First-principles data

PBEsol+DMFT at 600 K with a fixed double counting predicts that Fe₃Ga₂GeHf₃ (P-62m) (double counting: fixed, bands: pbesol, kelvin: 600) has a share of the density of states projected onto magnetic ions at the poorer gap edge in dynamical mean-field theory (0 if there is no gap or a wide band sets it) of 0.00 % and an electronic heat capacity coefficient by DMFT of 39.6 mJ/(mol K²).
r2SCAN+DMFT at 600 K with a fixed double counting gives V5Al2C3 (R-3m) a share of the density of states projected onto magnetic ions at the poorer gap edge in dynamical mean-field theory (0 if there is no gap or a wide band sets it) of 0.00 % and an electronic heat capacity coefficient by DMFT of 14.1 mJ/(mol K²).
r2SCAN+DMFT at 600 K with a fixed double counting predicts that ScTiN2 (P4/mmm) (double counting: fixed, bands: r2scan, kelvin: 600) has a share of the density of states projected onto magnetic ions at the poorer gap edge in dynamical mean-field theory (0 if there is no gap or a wide band sets it) of 0.00 % and an electronic heat capacity coefficient by DMFT of 3.2 mJ/(mol K²).
PBEsol+DMFT at 600 K with a fixed double counting gives CGa₂Nb₃ (P4₁32) a share of the density of states projected onto magnetic ions at the poorer gap edge in dynamical mean-field theory (0 if there is no gap or a wide band sets it) of 0.00 % and an electronic heat capacity coefficient by DMFT of 3.36 mJ/(mol K²).
r2SCAN+DMFT at 600 K with a fixed double counting gives CoSi (P2₁/c) (double counting: fixed, bands: r2scan, kelvin: 600) a share of the density of states projected onto magnetic ions at the poorer gap edge in dynamical mean-field theory (0 if there is no gap or a wide band sets it) of 0.00 % and an electronic heat capacity coefficient by DMFT of 0.6 mJ/(mol K²). As measured, CoSi (B20, P213) has a Sommerfeld coefficient of 1.1 mJ/(mol K²).
r2SCAN+DMFT at 600 K with a fixed double counting predicts that Ge₂Os₂Th (I4/mmm) has a share of the density of states projected onto magnetic ions at the poorer gap edge in dynamical mean-field theory (0 if there is no gap or a wide band sets it) of 0.00 % and an electronic heat capacity coefficient by DMFT of 5.10 mJ/(mol K²).
PBEsol+DMFT at 600 K with a fixed double counting gives Fe₆La₁₂Sb (Im-3) (double counting: fixed, bands: pbesol, kelvin: 600) a share of the density of states projected onto magnetic ions at the poorer gap edge in dynamical mean-field theory (0 if there is no gap or a wide band sets it) of 0.00 % and an electronic heat capacity coefficient by DMFT of 236 mJ/(mol K²).
PBEsol+DMFT at 600 K with a fixed double counting predicts that V2Mn3Al (P-3m1) (double counting: fixed, bands: pbesol, kelvin: 600) has a share of the density of states projected onto magnetic ions at the poorer gap edge in dynamical mean-field theory (0 if there is no gap or a wide band sets it) of 0.00 % and an electronic heat capacity coefficient by DMFT of 18 mJ/(mol K²).